* CrSbS in P2_13: r2SCAN √⟨u²⟩ per Cartesian component for Cr at 0 K 0.042 angstrom, √⟨u²⟩ per Cartesian component for Sb at 0 K 0.035 angstrom, √⟨u²⟩ per Cartesian component for S at 0 K 0.048 angstrom
* Ba2SrIn2O6 in I4/mmm: r2SCAN √⟨u²⟩ per Cartesian component for Ba at 0 K 0.038 angstrom, √⟨u²⟩ per Cartesian component for Sr at 0 K 0.039 angstrom, √⟨u²⟩ per Cartesian component for In at 0 K 0.033 angstrom, √⟨u²⟩ per Cartesian component for O at 0 K 0.067 angstrom
* LiGeNbO5 in Pnma: r2SCAN √⟨u²⟩ per Cartesian component for Li at 0 K 0.104 angstrom, √⟨u²⟩ per Cartesian component for Ge at 0 K 0.035 angstrom, √⟨u²⟩ per Cartesian component for Nb at 0 K 0.033 angstrom, √⟨u²⟩ per Cartesian component for O at 0 K 0.060 angstrom
* Ba3TeSe2 in P-3m1: r²SCAN+rVV10 √⟨u²⟩ per Cartesian component for Ba at 0 K 0.040 angstrom, √⟨u²⟩ per Cartesian component for Te at 0 K 0.041 angstrom, √⟨u²⟩ per Cartesian component for Se at 0 K 0.047 angstrom